AlSiTe3 (space group P-31m), temperature: 300 / self-consistent phonons (a learned potential corrected by r2SCAN+rVV10, on DFT's structure as the potential relaxed it when warm) / S_vib (300 K, SCPH, r2SCAN-corrected MLIP): 181.0 J/(mol K) / temperature above which the structure is dynamically stable by SCPH with a machine-learning potential corrected to r2SCAN: 0.0 K
InBP2 (space group P3m1) / PBEsol / frequency of the lowest Γ-point optical mode (negative values denote imaginary frequencies): 69.26 cm^-1 / mean coefficient of linear thermal expansion at T = 300 K: 3.698 ppm/K / linear thermal expansion coefficient perpendicular to the c axis at 300 K: 3.181 ppm/K / linear thermal expansivity along c at 300 K: 4.733 ppm/K / mode-averaged Grüneisen parameter at T = 300 K: 0.481 / constant-pressure heat capacity (Cp) at 300 K: 82.28 J/(mol K)
Ta2CoNiH4 (space group Amm2), element: H / a learned potential, harmonic, on a structure that the potential relaxed and DFT didn't / first phononic band gap edge ratio from a machine-learned interatomic potential (upper/lower, 1 when there is no gap): 1.1 / MLIP zero-point energy E_ZPE: 137.6 meV/atom / vibrational entropy at 298 K from a machine-learning potential: 139.2 J/(mol K) / average vibrational frequency of H from a machine-learning potential: 1318 cm^-1 / rms displacement of H along one axis at 298 K from a machine-learned potential: 0.123 Å
NbP2 (space group C2/m) / PBEsol / mean coefficient of linear thermal expansion at T = 300 K: 5.246 ppm/K / mode-averaged Grüneisen parameter at T = 300 K: 1.139 / constant-pressure heat capacity (Cp) at 300 K: 64.23 J/(mol K) / third-law entropy at 298.15 K: 62.52 J/(mol K)
LaCu3V4O12 (space group Im-3), double counting: following, kelvin: 600 / PBEsol+DMFT at 600 K / DMFT magnetic-ion character of the band-edge states (lesser of the two edge values, 0 if there is no gap or a broad band defines it): 0.0 % / electronic heat capacity coefficient by DMFT: 26 mJ/(mol K²)
orthorhombic LiMnO2 / harmonic phonons (r2SCAN+U, with PBEsol+U's Born charges) / ω_upper/ω_lower of the lowest-lying phonon gap (r2SCAN+U, 1 if none): 1 / r2SCAN+U ZPE: 67.6 meV/atom / r2SCAN+U vibrational entropy S_vib at 298 K: 68.8 J/(mol K) / harmonic lattice specific heat at T = 298 K at the r²SCAN+U level: 76.4 J/(mol K)
K3CuC4 (space group Ibam) / PBEsol, harmonic / top-to-bottom frequency ratio of the lowest-lying gap in the PBEsol phonon spectrum (1 when there is no gap): 1.11 / PBEsol zero-point energy: 62.2 meV/atom / PBEsol vibrational entropy S_vib at 298 K: 251.2 J/(mol K)
Rb2NaYSb2 (space group P-4m2), temperature: 300 / self-consistent phonons (a learned potential corrected by r2SCAN+rVV10, on DFT's structure as the potential relaxed it when warm) / SCPH phonon free energy at 300 K using a machine-learned potential corrected to r2SCAN: -63.5 meV/atom / S_vib (300 K, SCPH, r2SCAN-corrected MLIP): 275.4 J/(mol K) / temperature above which the structure is dynamically stable by SCPH with a machine-learning potential corrected to r2SCAN: 0.0 K
GdF3 (space group P63/m) / harmonic phonons (r2SCAN, with PBEsol's Born charges) / ratio of the frequencies just above and just below the lowest phonon gap in r2SCAN (1 for a gapless spectrum): 1.1 / E_ZPE (r2SCAN): 48.3 meV/atom / r2SCAN phonon entropy Sph(298 K): 95.6 J/(mol K) / harmonic vibrational heat capacity at 298 K calculated with r2SCAN: 86.4 J/(mol K); vs measured: GdF3 (Pnma): heat capacity 88.4 J/(mol K) (298.15 K); GdF3 (orthorhombic, Pnma): standard entropy 114.8 J/(mol K) (298 K)
Sc2YN3 (space group I4/mmm) / PET-OMAD-S (machine-learned potential) / frequency of the lowest Γ-point optical mode (negative values denote imaginary frequencies): 166.8 cm^-1 / mean coefficient of linear thermal expansion at T = 300 K: 9.444 ppm/K / mode-averaged Grüneisen parameter at T = 300 K: 1.936 / constant-pressure heat capacity (Cp) at 300 K: 120.42 J/(mol K) / third-law entropy at 298.15 K: 110.28 J/(mol K)
CdPt (space group P-6m2) / PET-OMAD-S (machine-learned potential) / third-law entropy at 298.15 K: 85.72 J/(mol K)
K2Pb2S3 (space group I213) / r2SCAN, harmonic / ratio of the frequencies just above and just below the lowest phonon gap in r2SCAN (1 for a gapless spectrum): 1.49 / E_ZPE (r2SCAN): 23.7 meV/atom / r2SCAN phonon entropy Sph(298 K): 298.9 J/(mol K)